DFT results

Calculations on SrRhSn [P4/nmm] with r2SCAN+rVV10 yield a bare conduction-electron plasma energy Ep of 3.37 eV, a lowest principal unscreened plasma frequency of 3.07 eV, a ħω of the lowest plasmon of 11.83 eV, a plasmonic FOM (−Re ε/Im ε) at 633 nm of 0.28, an αs (opaque sample) of 50 % and a VLT (10 nm film) of 36 %. With r²SCAN, we obtain for Pd8GaAl2 [C2/m] a bare conduction-electron plasma energy Ep of 5.20 eV, a lowest principal unscreened plasma frequency of 4.92 eV, a plasmonic FOM (−Re ε/Im ε) at 633 nm of 0.39, an αs (opaque sample) of 35 %, a VLT (10 nm film) of 28 % and a width of the hyperbolic frequency range of 0.00 eV. Calculations on SrAu2Si2 [I4/mmm] with r²SCAN yield a bare conduction-electron plasma energy Ep of 6.52 eV, a lowest principal unscreened plasma frequency of 4.56 eV, a ħω of the lowest plasmon of 12.63 eV, a plasmonic FOM (−Re ε/Im ε) at 633 nm of 0.96 and an αs (opaque sample) of 33 %. Calculations on ScMg3Pt12 [P4/mmm] with r²SCAN yield a bare conduction-electron plasma energy Ep of 5.35 eV, a lowest principal unscreened plasma frequency of 4.66 eV, a ħω of the lowest plasmon of 20.79 eV, an αs (opaque sample) of 34 %, a VLT (10 nm film) of 13 % and a width of the hyperbolic frequency range of 0.00 eV.